[r2SCAN] LaRhPtAl₅ (Imm2, No. 44): volume-normalised absorption cross-section of a small spherical particle in water over 400–700 nm = 18 μm²/μm³, volume-normalised absorption cross-section of a small spherical particle in water over 700–1350 nm = 5.5 μm²/μm³
[r2SCAN] Ta₂Fe₃Co (R3̄m, No. 166): C11 = 337 GPa, C12 = 149 GPa, C13 = 124 GPa, C33 = 370 GPa, C44 = 63.7 GPa, C14 = 11.6 GPa
[r2SCAN] V7Ru (Im-3m): average Bader volume per V atom = 12.2 Å3, average Bader volume per Ru atom = 20.2 Å3
[r2SCAN+rVV10] C8H20AuClN4O2 (C2/c): electric field gradient (EFG) Vzz at oxygen nuclei = -16.0 ×10²¹ V/m², O quadrupolar asymmetry parameter ηQ = 0.92, magnitude of the O quadrupole coupling constant = 9.90 MHz, maximum oxygen nuclear quadrupole resonance (NQR) frequency = 2.65 MHz, electric field gradient (EFG) Vzz at chlorine nuclei = 2.70 ×10²¹ V/m², Cl quadrupolar asymmetry parameter ηQ = 0.81
[PET-OMAD-S (machine-learned potential)] HgZn₂Te₃ (P3m1, No. 156), shear strain of +2.4% between the [11̄00] and [112̄0] directions: E_strain = 1.054 meV atom⁻¹, shearing stress = 0.470 GPa
[r2SCAN] RbAsH2 (Pmmn): magnitude of the As quadrupole coupling constant = 243 MHz, maximum arsenic nuclear quadrupole resonance (NQR) frequency = 129 MHz, electric field gradient (EFG) Vzz at hydrogen nuclei = 1.44 ×10²¹ V/m², H quadrupolar asymmetry parameter ηQ = 0.18, magnitude of the H quadrupole coupling constant = 0.100 MHz, maximum hydrogen nuclear quadrupole resonance (NQR) frequency = 0.079 MHz
[r2SCAN] kyawthuite (BiSbO₄) (C2/c, No. 15): average electron effective mass = 0.59 mₑ
[PBEsol] MnSiO3 (R-3), on the lattice of MnGeO3: magnetic moment = 0.00 Bohr magnetons per atom